{"compound": "scandium magnesium oxide (Sc4MgO)", "space_group": "C2/c", "method": "r2SCAN", "elastic constant C11 [GPa]": 112, "elastic constant C12 [GPa]": 39.7, "elastic constant C13 [GPa]": 41.2, "elastic constant C22 [GPa]": 113, "elastic constant C23 [GPa]": 55.3, "elastic constant C33 [GPa]": 105}
{"compound": "hafnium rhodium silicide (HfRhSi)", "space_group": "Pnma", "method": "r2SCAN", "elastic constant C44 [GPa]": 121, "elastic constant C55 [GPa]": 119, "elastic constant C66 [GPa]": 128}
{"compound": "strontium calcium phosphide (SrCa2P2)", "space_group": "P-3m1", "method": "r2SCAN+rVV10", "elastic constant C11 [GPa]": 83.1, "elastic constant C12 [GPa]": 36.5, "elastic constant C13 [GPa]": 31.2, "elastic constant C33 [GPa]": 53.2, "elastic constant C44 [GPa]": 37.0, "elastic constant C14 [GPa]": -6.7}
{"compound": "YAG (Al5Y3O12)", "space_group": "Ia-3d", "method": "r2SCAN", "elastic constant C11 [GPa]": 336, "elastic constant C12 [GPa]": 113, "elastic constant C44 [GPa]": 115, "observed": "C11 333.2 GPa (garnet, single crystal, 298 K), C12 112 GPa (single crystal, 298 K), C44 115.1 GPa (garnet, single crystal, 300 K)"}
{"compound": "intermetallic Mg3Ga8", "space_group": "C2/m", "method": "r2SCAN", "elastic constant C11 [GPa]": 84.6, "elastic constant C12 [GPa]": 44.1, "elastic constant C13 [GPa]": 48.0, "elastic constant C22 [GPa]": 83.6, "elastic constant C23 [GPa]": 41.9, "elastic constant C33 [GPa]": 83.6}
{"compound": "Zn3GeTe2F6", "space_group": "C2", "method": "r2SCAN", "elastic constant C46 [GPa]": -0.2}
{"compound": "C9H10N4S2", "space_group": "P-1", "method": "r2SCAN+rVV10", "elastic constant C44 [GPa]": 9.5, "elastic constant C55 [GPa]": 4.2, "elastic constant C66 [GPa]": 6.4, "elastic constant C14 [GPa]": 0.1, "elastic constant C15 [GPa]": 2.2, "elastic constant C16 [GPa]": -0.6}
{"compound": "HfZr2N", "space_group": "Immm", "method": "r2SCAN", "elastic constant C11 [GPa]": 279, "elastic constant C12 [GPa]": 96.3, "elastic constant C13 [GPa]": 55.8, "elastic constant C22 [GPa]": 315, "elastic constant C23 [GPa]": 99.9, "elastic constant C33 [GPa]": 252}